DFT results

CaAcOsO₆ in P312 by r²SCAN => N(EF) 0.55 per eV per atom
RhIrO₄ in Cmmm by r²SCAN => N(EF) 0.40 per eV per atom
BaLaPd₂In₄ in Amm2 by r²SCAN => N(EF) 0.55 per eV per atom
La₄GaSi₃ in Pmm2 by r²SCAN => N(EF) 0.50 per eV per atom
Au₄ZnSn in P2/m by r²SCAN => N(EF) 0.28 per eV per atom
Sr₂AuZn₇ in P-4m2 by r²SCAN => N(EF) 0.51 per eV per atom
BaAu₁₁Zn in C2/m by r²SCAN => N(EF) 0.29 per eV per atom
Ni₉AlGe₂ in P4/mmm by r²SCAN => N(EF) 0.58 per eV per atom
Ti₂Cu₂GeSiAs₂ in P-4m2 by r²SCAN => N(EF) 0.22 per eV per atom
Cr₂Pt₉Au in P4/mmm by r²SCAN => N(EF) 1.20 per eV per atom
Ti₂NiGa₃ in Pmm2 by r²SCAN => N(EF) 0.42 per eV per atom
Co₇Pd in P-6m2 by r²SCAN => N(EF) 0.84 per eV per atom